Computed values

* CoGe13Si17P (Pm): DFT-r2SCAN magnetic moment 0.00 μB per atom
* orthorhombic Ti2Nb3Fe10Sn5 (Immm), double counting: fixed, bands: pbesol, kelvin: 600: PBEsol+DMFT at 600 K with a fixed double counting magnetic ions' share of the states at the poorer edge of the gap by DMFT, taken as 0 if there is no gap or a wide band sets it 0.00 %
* trigonal MgIr2O6 (P321): DFT-r2SCAN electrons per atom (filled shells, Ir 5d) 6.4, band centre from the Fermi level (filled shells, Ir 5d) -4.32 eV, electrons per atom (filled shells, O 2p) 4.9, band centre from the Fermi level (filled shells, O 2p) -4.38 eV
* rhombohedral Ba2CuZn6Al (R-3m): DFT-r2SCAN plasma frequency 3.12 eV, rms Fermi velocity 4.18 ×10⁵ m/s, resistivity times mean free path 22.2 ×10⁻¹⁶ Ω m², lowest plasma frequency 2.94 eV, highest plasma frequency 3.20 eV, resistivity times mean free path along best axis 21.9 ×10⁻¹⁶ Ω m²
* CdCl2-type nickel diiodide: HSEsol static dielectric constant 6.8; vs experimental value: static permittivity = 8 (in the basal plane, infrared reflectivity)
* triclinic Ti4GeSi7 (P-1), T = 300 K: DFT-r2SCAN (remark: metallic, and in good metals electrons carry most of the heat; the lattice part leaves out scattering by electrons, so may be too high) electronic thermal conductivity by Wiedemann Franz at 300 K (PBEsol) 39 W/(m K), lattice thermal conductivity 15 W/(m K), isotopically pure lattice thermal conductivity 16 W/(m K), lattice thermal conductivity in 100 nm grains 9.6 W/(m K), lattice thermal diffusivity 6.2 mm²/s, isochoric heat capacity 2.46 MJ/(m³ K), heat capacity weighted anharmonic linewidth percent of frequency 0.45
* monoclinic C2H7N (P21/c): r²SCAN+rVV10 shifted to the HSE06 gap onset of direct absorption at 1 per μm 6.77 eV, theoretical onset above band gap 0.01 eV, onset of direct absorption at 10 per μm 7.25 eV, direct absorption at 589 nm 0.00 per μm, efficiency of an ideal solar cell 0.5 μm thick by direct absorption 0.0 %
* Ba2ZrTaO6 (Fm-3m), (110) surface, ending in half a plane of O over Ba2ZrTaO2: DFT-r2SCAN outer atoms move out from slab middle (O) -0.25 Å
* hexagonal TiVC2 (P63/mmc): DFT-r2SCAN permittivity at 633 nm (ε1) 0.66, permittivity at 633 nm (ε2) 27
* monoclinic Ba3Zn6Si4TeO20 (C2/m), (110) face, O (out of ZnO) termination above Te, O, ZnO and O, from the bulk band edges: DFT-HSE06 surface electron affinity 1.96 eV
* rhombohedral Mg4AuSn (R-3m): DFT-r2SCAN shear modulus 21.6 GPa, Young's modulus 56.8 GPa, Poisson ratio 0.32, density 4.81 g/cm³, hydrostatic bulk modulus 51.4 GPa, universal anisotropy index 0.16
* monoclinic Tl3U2NpTe6 (C2/m): r²SCAN+rVV10 shifted to the HSE06 gap refractive index at 589 nm (at 3° from a) 2.67, refractive index at 589 nm (along b) 2.93, refractive index at 589 nm (nearly perpendicular to the ab plane) 3.30